Calculated properties

1. TaV3C4 (space group #221): DFT (PBEsol) unit cell volume (8 atoms) 75.25 Å³
2. MnFe (space group P-6m2): LAK unit cell volume 21.08 Å³, number of formula units Z 1
3. HfZr2TiPt4 (space group Pmm2): r2SCAN meta-GGA conventional cell volume (8 atoms) 146.8 Å³, volume per atom 18.35 Å³
4. BaAl2TiO6 (space group P4/mmm): rigid-ion Morse (force field) volume of the conventional unit cell (10 atoms) 107.4 Å³
5. Ba4CaTe5 (space group #139): PBE0 unit cell volume 833.3 Å³, number of formula units Z 2
6. AgTa2Se4 (space group #26): r2SCAN meta-GGA unit cell volume 322.3 Å³, number of atoms in the cell 14
7. Ta2Nb3Ni17TlSb2 (space group #123): r2SCAN meta-GGA volume of the conventional unit cell (25 atoms) 351.5 Å³
8. Sb2AlAs3 (space group #164): rSCAN conventional cell volume (Z = 1) 134.5 Å³
9. chalcopyrite AgAlSe2 (space group I-42d): PBE+D3(BJ) unit cell volume (16 atoms) 395.6 Å³
10. TiRh2Ga (space group P4/mmm): r2SCAN meta-GGA cell volume V (4 atoms) 56.54 Å³
11. Fe3GaSi2 (space group #191): HSE03 volume of the unit cell 84.72 Å³, number of atoms in the cell 6
12. Sn3GeTe4 (space group #47): r2SCAN meta-GGA unit cell volume 246.9 Å³, number of formula units Z 1, volume per atom 30.86 Å³
13. MgCuO2 (space group Pmn21): DFT (PBE) unit cell volume (8 atoms) 95.98 Å³, volume per atom 12.00 Å³
14. CaLa2ZrAs4 (space group P2/m): r2SCAN+rVV10 conventional cell volume (Z = 1) 207.0 Å³
15. Ge2Ga2S5 (space group #164): rev-vdW-DF2 cell volume 173.8 Å³, number of atoms in the cell 9
16. GaP (space group #187): GFN1-xTB (tight binding) unit cell volume 38.95 Å³, number of atoms in the cell 2
17. NbVW (space group #164): HISS (remark: doubtful: it relaxed to a cell whose proportions differ from the given one's by over 8%) conventional cell volume 93.15 Å³, number of formula units Z 2, volume per atom 15.52 Å³
18. InTaO4 (space group #88): DFT (PBEsol) volume of the conventional unit cell 272.5 Å³, number of formula units Z 4
19. Y6Ir4AgAu (space group #139): r2SCAN meta-GGA unit-cell volume 506.4 Å³, number of formula units Z 2, volume per atom 21.10 Å³
20. V4W5 (space group #12): CHGNet 0.3.0 (machine-learned potential) unit-cell volume (18 atoms) 269.8 Å³, volume per atom 14.99 Å³
21. BaS (space group P63/mmc): r2SCAN meta-GGA unit cell volume (Z = 2) 130.4 Å³
22. NaYMnWO6 (space group #4): r2SCAN+U volume of the unit cell 237.8 Å³, number of formula units Z 2, volume per atom 11.89 Å³
23. C5H3ClN2O2 (space group #1): DFT-LDA unit cell volume 132.6 Å³, number of formula units Z 1
24. YCu2 (space group #74): B3LYP conventional cell volume (12 atoms) 230.6 Å³
25. Pd2AuSbSn (space group #156): PET-MAD-S 1.6 (machine-learned potential) conventional cell volume (Z = 1) 99.52 Å³
26. alpha-BiB3O6 (space group #5): r2SCAN meta-GGA unit cell volume 226.6 Å³, number of formula units Z 2
27. TlIn30TcO32 (space group #99): r2SCAN meta-GGA unit cell volume 1172 Å³, number of atoms in the cell 64, volume per atom 18.31 Å³
28. Au2SnTe3 (space group #164): r2SCAN+rVV10 unit cell volume (Z = 2) 309.4 Å³
29. Ag2GaSn (space group #187): DFT (PBE) unit cell volume (4 atoms) 81.83 Å³
30. BiPtO4 (space group #1): r2SCAN+rVV10 unit cell volume (66 atoms) 834.2 Å³
31. Ca3Ag (space group #187): MACE-MPA-0 (machine-learned potential) volume of the unit cell (Z = 1) 145.6 Å³
32. Ru4ZnGa5 (space group P4/mmm): DFT (PBEsol) unit cell volume 136.1 Å³, number of atoms in the cell 10